## ZnRh<sub>3</sub> (I4/mmm)
r2SCAN meta-GGA results
unit cell volume: 108.7 Å³
number of atoms in the cell: 8
volume per atom: 13.59 Å³

## ZrMoSeTe<sub>3</sub> (P3m1)
rVV10 results
unit cell volume (Z = 1): 165.8 Å³
volume per atom: 27.63 Å³

## NaBaPO<sub>4</sub> (P3m1)
r2SCAN meta-GGA results
unit cell volume (Z = 2): 197.5 Å³

## Rb<sub>2</sub>AgRhBr<sub>6</sub> (P-3m1)
r2SCAN+rVV10 results
unit cell volume (10 atoms): 306.1 Å³

## Na<sub>3</sub>La<sub>2</sub>AcTe<sub>6</sub> (C2/m)
GGA-PBEsol results
unit cell volume (24 atoms): 820.7 Å³

## MoPF (P-6m2)
vdW-DF results
unit cell volume: 97.92 Å³
number of formula units Z: 2

## TlPbCuAs2S5 (P-1)
r2SCAN+rVV10 results
unit cell volume: 459.2 Å³
number of atoms in the cell: 20

## Rb3Sc2CrO6 (C2/m)
GGA-PBEsol results
unit cell volume (Z = 2): 330.0 Å³
volume per atom: 13.75 Å³

## Ca<sub>2</sub>YTaO<sub>6</sub> (Pc)
r2SCAN meta-GGA results
unit cell volume: 260.6 Å³
number of atoms in the cell: 20
volume per atom: 13.03 Å³

## SrZn<sub>2</sub>TiTaN<sub>5</sub> (Cc)
HSE06 hybrid DFT results
unit cell volume (40 atoms): 586.4 Å³
volume per atom: 14.66 Å³

## LiNdS2 (R-3m)
r2SCAN+rVV10 results
unit cell volume (hexagonal axes): 262.2 Å³
number of atoms in the cell: 12
volume per atom: 21.85 Å³

## La<sub>3</sub>Pd<sub>2</sub>Cu<sub>9</sub> (Immm)
r2SCAN meta-GGA results
unit cell volume (Z = 2): 482.2 Å³
volume per atom: 17.22 Å³

## In4N3As (P3m1)
SevenNet-l3i5 (machine-learned potential) results
unit cell volume (Z = 1): 149.9 Å³

## Pt2Ge2TeSe (P21)
PET-OMat-S (machine-learned potential) results
unit cell volume: 241.8 Å³
number of formula units Z: 2
volume per atom: 20.15 Å³

## Cs2AgCu2F7 (I4/mmm)
r2SCAN meta-GGA results
unit cell volume: 383.3 Å³
number of formula units Z: 2

## Sr<sub>2</sub>MgP<sub>2</sub> (Cmc2<sub>1</sub>)
r2SCAN meta-GGA results
unit cell volume: 539.0 Å³
number of formula units Z: 4
volume per atom: 26.95 Å³

## In<sub>3</sub>Ga<sub>5</sub>P<sub>8</sub> (P3m1)
PET-MAD-S 1.6 (machine-learned potential) results
unit cell volume: 356.3 Å³
number of atoms in the cell: 16

## Nb<sub>2</sub>AlC MAX phase (P6<sub>3</sub>/mmc)
GGA-PBEsol results
unit cell volume: 114.5 Å³
number of atoms in the cell: 8

## LaPtSiGe (Amm2)
mBEEF results
unit cell volume: 318.1 Å³
number of atoms in the cell: 16
volume per atom: 19.88 Å³

## Fr2NaYbCl6 (Fm-3m)
r2SCAN+rVV10 results
unit cell volume: 1203 Å³
number of formula units Z: 4

## InAl<sub>2</sub>P<sub>2</sub>Sb (P3m1)
GGA-PBEsol results
unit cell volume (Z = 1): 146.8 Å³

## Co<sub>5</sub>Ga (C2/m)
GGA-PBEsol results
unit cell volume: 129.4 Å³
number of atoms in the cell: 12

## PbGe<sub>7</sub> (I-42m)
HSE06 hybrid DFT results
unit cell volume: 398.2 Å³
number of atoms in the cell: 16

## Ta<sub>3</sub>Ru<sub>2</sub>Ga (P4/mmm)
MACE-MPA-0 (machine-learned potential) results
unit cell volume: 98.28 Å³
number of atoms in the cell: 6
volume per atom: 16.38 Å³

## B3 MgO
GGA-PBE results
unit cell volume: 98.15 Å³
number of atoms in the cell: 8
volume per atom: 12.27 Å³

## Y<sub>2</sub>PdMn<sub>3</sub>Ga<sub>4</sub> (P-4m2)
HSE06 hybrid DFT results
unit cell volume (Z = 1): 193.1 Å³
volume per atom: 19.31 Å³

## Fe3B (Cmcm)
r2SCAN meta-GGA results
unit cell volume: 158.6 Å³
number of atoms in the cell: 16

## beta-V<sub>2</sub>N
r2SCAN meta-GGA results
unit cell volume: 92.98 Å³
number of atoms in the cell: 9

## CdMg<sub>2</sub>Zn<sub>2</sub>O<sub>5</sub> (Cm)
GGA-PBE results
unit cell volume: 261.2 Å³
number of formula units Z: 2

## ScPd (Pm-3m)
MS2 results
unit cell volume (Z = 1): 35.56 Å³

## Au<sub>2</sub>Am(SO<sub>4</sub>)<sub>4</sub> (C2/m)
r2SCAN meta-GGA results
unit cell volume (46 atoms): 660.6 Å³

## HfAu<sub>2</sub> (I4/mmm)
GGA-PBE results
unit cell volume: 112.2 Å³
number of atoms in the cell: 6